DFT results

| compound | symmetry | functional | result |
|---|---|---|---|
| AgCo3Nb2 | R-3m, no. 166 | GGA-PBE | cell volume (hexagonal axes, 18 atoms) 257.0 Å³; volume per atom 14.28 Å³ |
| Al3Be2Li3Mg2S10 | I-42d, no. 122 | r²SCAN | unit cell volume 1524 Å³; number of formula units Z 4 |